| formula | space group | case | theory | remark | result |
|---|---|---|---|---|---|
| Ca₂MgFeSi₄O₁₂ | C2, no. 5 | - | r²SCAN+U | - | energy above the convex hull 1 meV per atom; mass per unit volume 3.46 g/cm³ |
| Cu₂NiO₂ | C2/c, no. 15 | - | DFT-r2SCAN | - | mean atoms-in-molecules (AIM) basin volume for Cu 13.8 Å3; mean atoms-in-molecules (AIM) basin volume for Ni 11.9 Å3; mean atoms-in-molecules (AIM) basin volume for O 11.2 Å3 |
| LaZnBi2 | P4/nmm | - | r²SCAN+rVV10 | - | resistivity × MFP, worst axis 155 ×10⁻¹⁶ Ω m² |
| Ag₂FeF₆ | C2/m, no. 12 | - | r²SCAN+U | has imaginary modes; without LO-TO splitting | maximum zone-center phonon frequency (no LO-TO splitting) 488 1/cm |
| Zn₄P₆N₁₂S | I4̄3m, no. 217 | conduction electrons | r²SCAN with spin–orbit coupling | - | S at carrier concentration 1e+18 cm⁻³ and T = 600 K -566 uV/K; S at carrier concentration 1e+19 cm⁻³ and T = 600 K -370 uV/K; S at carrier concentration 1e+20 cm⁻³ and T = 600 K -188 uV/K; S at carrier concentration 1e+21 cm⁻³ and T = 600 K -96 uV/K |
| Sr2VO4 | Pna21 | (100) surface, ending in O over SrO, V, O, O, V, SrO, O, O, Sr, SrO, SrO, VO, O, O, VO, SrO, SrO, Sr, O and O, from the bulk band edges | r²SCAN+U | The ionisation energy lies outside the usual range, so it may be wrong | surface ionisation energy 3.06 eV |
| Fm3̄m Co₂FeGa (110)/Pnma Bi₂S₃ (100) | - | - | r²SCAN+rVV10 | this method failed a lab check: work of separation | work of separation (WoS) 1.78 J/m² |
| Ca₃NiP₄ | Immm, no. 71 | - | DFT-r2SCAN | - | Ni 3d orbital occupancy per atom 8.9; centre of gravity of the occupied Ni 3d states with respect to the Fermi energy -2.29 eV; P 3p orbital occupancy per atom 4.2; centre of gravity of the occupied P 3p states with respect to the Fermi energy -3.43 eV |
| Ba2Cu(PO4)2 | C2/m | at 300 K | DFT-r2SCAN | - | size of cubic forces relative to harmonic forces in per cent for classical thermal motion 15; 4ph percentage of the scattering rate of heat-carrying modes 17; Wigner coherence term as a percentage of total κL 6 |
| La₄CuNiO₈ | C2/m, no. 12 | - | DFT-r2SCAN | - | mean Cu spin magnetic moment including the spin polarization it induces 0.63 μ_B; mean Ni spin magnetic moment including the spin polarization it induces 1.76 μ_B |
| BaMgZn₂Ga | Imm2, no. 44 | - | DFT-r2SCAN | - | absorption cross section per particle volume (C_abs/V) for a small sphere immersed in water, 400 to 700 nm 18 μm²/μm³; absorption cross section per particle volume (C_abs/V) for a small sphere immersed in water, 700 to 1350 nm 6.2 μm²/μm³ |
| Li₄PdP₂S₈ | P1̄, no. 2 | - | DFT-r2SCAN | - | principal component of the electric field gradient at the phosphorus site 2.55 ×10²¹ V/m²; ηQ(P) 0.36 |